Simulation summary

C2/m BaBiO3(001) on 4H SiC(0001)A by r²SCAN+rVV10 => work of separation 3.39 J m⁻², minimum interfacial distance 1.60 Å, interface dipole Δ -0.0704 eV
Y2O3 (110) deposited on SrS (100) by r²SCAN+rVV10 => work of separation 0.782 J m⁻², minimum interfacial distance 2.49 Å, interface dipole Δ -0.597 eV
Mo5Si3 (110) deposited on Mo5Ge3 (110) by r²SCAN+rVV10 => work of separation 5.37 J m⁻², minimum interfacial distance 2.52 Å, contact potential difference (CPD) 0.390 eV
CuScO2 (11-20) deposited on Bi2OS2 (001) by r²SCAN+rVV10 => work of separation 0.797 J m⁻², minimum interfacial distance 2.67 Å, interface dipole Δ -0.725 eV
hexagonal GaN (0001)A deposited on Ca2SnO4 (010) by r²SCAN+rVV10 => work of separation 2.48 J m⁻², minimum interfacial distance 1.86 Å, interface dipole Δ 0.985 eV
HfB2 (10-11) deposited on Hf2Si (001) by r²SCAN+rVV10 => work of separation 4.43 J m⁻², minimum interfacial distance 2.46 Å, contact potential difference (CPD) 0.06 eV
AlInAs2 (100) [zincblende (110)] deposited on Cu2SiS3 (010) by r²SCAN+rVV10 => work of separation 0.614 J m⁻², minimum interfacial distance 2.30 Å, interface dipole Δ -0.402 eV
BaI2 (001) deposited on B6O (10-11) by r²SCAN+rVV10 => work of separation 0.96 J m⁻², minimum interfacial distance 2.25 Å, interface dipole Δ -1.80 eV
Ru (0001)–NaTaO3 (120) interface by r²SCAN+rVV10 (remark: this method failed a lab check: a work of adhesion's change between two substrates) => work of separation 1.23 J m⁻², work of adhesion (limited to the metal's work of cohesion) 1.23 J m⁻², contact angle 128 degrees
Cmce Ga(111) on P-3m1 TiSe2(0001) by r²SCAN+rVV10 => work of separation 0.83 J m⁻², minimum interfacial distance 2.45 Å, contact potential difference (CPD) -1.13 eV
Re (0001)–TaC (110) interface by r²SCAN+rVV10 => work of separation 5.80 J m⁻², work of adhesion (limited to the metal's work of cohesion) 5.80 J m⁻², contact angle 36.0 degrees, interfacial spacing d 2.07 Å
AuZn (110) deposited on Bi2Te3 (0001), lattice match 2 by r²SCAN+rVV10 (remark: this method failed a lab check: work of separation) => work of separation 0.473 J m⁻²
RuAl (110)–LaScO3 (001) interface by r²SCAN+rVV10 (remark: this method failed a lab check: a work of adhesion's change between two substrates) => work of separation 1.63 J m⁻², work of adhesion (limited to the metal's work of cohesion) 1.63 J m⁻², contact angle 113 degrees
CuAl2 (101) deposited on ZnCl2 (100) by r²SCAN+rVV10 (remark: this method failed a lab check: work of separation) => work of separation 0.885 J m⁻²
K2Se (110) deposited on BaSrTi2O6 (100) [perovskite (110)] by r²SCAN+rVV10 => work of separation 0.589 J m⁻², minimum interfacial distance 2.65 Å, interface dipole Δ -0.997 eV
W(110) on Al2O3(100) (β-gallia structure) by r²SCAN+rVV10 (remark: this method failed a lab check: a work of adhesion's change between two substrates) => work of separation 0.900 J m⁻², work of adhesion (limited to the metal's work of cohesion) 0.896 J m⁻², contact angle 140 degrees